First-principles data

InGa2As3 (I-4m2) was studied in DFT-r2SCAN, where its cell volume (Z = 2) equals 295.0 Å³ and its volume per atom equals 24.58 Å³.
Within DFT-r2SCAN, monoclinic Hf5NbC6 (C2/m) is found to have a cell volume of 294.0 Å³ and a number of atoms in the cell of 24.
Within DFT-r2SCAN, In3Ga2AlSb6 (C222) is found to have a cell volume (24 atoms) of 768.5 Å³.
Within DFT-r2SCAN, monoclinic Ca4GaBi (C2/c) is found to have a cell volume of 795.8 Å³ and a number of formula units Z of 4.
orthorhombic BaPbSn2O6 (Imm2) was studied in DFT-r2SCAN, where its cell volume equals 278.8 Å³ and its number of atoms in the cell equals 20.
Within MACE-MPA-0 (machine-learned potential), hexagonal BaHfS3 (P6_3/mmc) is found to have a cell volume (10 atoms) of 262.5 Å³.
Within DFT-PBEsol, monoclinic La2Au2Cu3Pt (Cm) is found to have a cell volume (Z = 2) of 306.5 Å³.
triclinic RbAuSe2O8 (P-1) was studied in MACE-MPA-0+D3(BJ) (machine-learned potential), where its cell volume equals 207.2 Å³ and its number of formula units Z equals 1.
Within DFT-r2SCAN, GdGe39SbTe8Se31 (P1) is found to have a cell volume of 2074 Å³ and a number of atoms in the cell of 80.
tetragonal Cu2HgSiSe4 (I-42m) was studied in DFT-HSE06, where its cell volume equals 364.7 Å³ and its number of formula units Z equals 2.
Within DFT-PBEsol, cubic Co3OsAl4 (Im-3m) is found to have a cell volume of 191.1 Å³, a number of atoms in the cell of 16 and a volume per atom of 11.95 Å³.
tetragonal Ba2TiSnO6 (P4/mmm) was studied in DFT-PBEsol, where its cell volume (10 atoms) equals 133.3 Å³.
tetragonal NiPtSi4 (P4/mmm) was studied in TM, where its cell volume equals 86.12 Å³ and its number of atoms in the cell equals 6.
Within DFT-PBEsol, orthorhombic Ti5Ru6 (Immm) is found to have a cell volume of 323.6 Å³ and a number of formula units Z of 2.
alpha-PbO2-type GeO2 was studied in DFT-PBEsol, where its cell volume equals 111.5 Å³ and its number of atoms in the cell equals 12.
Within rVV10, trigonal NiSe2 (P-3m1) is found to have a cell volume of 57.02 Å³, a number of formula units Z of 1 and a volume per atom of 19.01 Å³.
tetragonal PtCuIn4 (I422) was studied in DFT-r2SCAN, where its cell volume equals 238.4 Å³ and its number of atoms in the cell equals 12.
trigonal InGaAs2 (P3m1) was studied in DFT-PBE, where its cell volume equals 106.7 Å³ and its number of formula units Z equals 1.
Within DFT-r2SCAN, LuZn3 (P63/mmc) is found to have a cell volume (8 atoms) of 138.2 Å³.
cubic NaAc3GeTe3 (Pm-3m) was studied in r²SCAN+rVV10, where its cell volume (8 atoms) equals 289.5 Å³.
orthorhombic CaLaNi2Si4 (Amm2) was studied in DFT-HSE06, where its cell volume (16 atoms) equals 276.5 Å³ and its volume per atom equals 17.28 Å³.
AgCu5P (P4/mmm) was studied in MACE-MPA-0 (machine-learned potential), where its cell volume (Z = 1) equals 95.94 Å³.
orthorhombic Nb5Ge (Cmmm) was studied in DFT-r2SCAN, where its cell volume equals 209.6 Å³ and its number of formula units Z equals 2.
GaBNP (Pmc21) was studied in BEEF-vdW, where its cell volume equals 96.71 Å³ and its number of atoms in the cell equals 8.
Within DFT-PBEsol, cubic Ba2LaBiO6 (Fm-3m) is found to have a cell volume (Z = 4) of 680.8 Å³.
AgCuZnGeTe4 (I-4) was studied in DFT-HSE06, where its cell volume equals 465.3 Å³ and its number of atoms in the cell equals 16.
Within DFT-PBEsol, rhombohedral La2CoSn (R3m) is found to have a cell volume (hexagonal axes, 12 atoms) of 286.6 Å³.
Within DFT-r2SCAN, FeRh4Zn2Ga (P4/mmm) is found to have a cell volume of 106.5 Å³ and a number of formula units Z of 1.
Within r²SCAN0, orthorhombic KFeO2 (Pbca) is found to have a cell volume of 988.2 Å³ and a number of atoms in the cell of 64.
triclinic C16H22Br6F2N2Pb (P-1) was studied in DFT (LDA), where its cell volume (49 atoms) equals 561.2 Å³ and its volume per atom equals 11.45 Å³.
Within r²SCAN+D4, triclinic C5H3NCl4 (P1) is found to have a cell volume (Z = 1) of 218.8 Å³.
Within DFT-r2SCAN, monoclinic ZnGa2TiO6 (Cm) is found to have a cell volume of 1693 Å³ and a number of atoms in the cell of 160.